DFT (r2SCAN) gives the strontium tin iridium oxide SrSnIrO6 [P-31c, No. 163] a K0 of 98 GPa.